Calculated properties

Formula  Space group  Case  Functional  Resistivity's change with a tenth of the assumed scattering rate [%]  Paramagnet's power factor at 1200 K by DMFT [μW/(cm K²)]  Paramagnet's electronic thermal conductivity at 1200 K by DMFT [W/(m K)]
Fe3CoB4  Pm  double counting: fixed, bands: r2scan, kelvin: 1200  r²SCAN+DMFT at 1200 K with a fixed double counting  19  7.7  16.8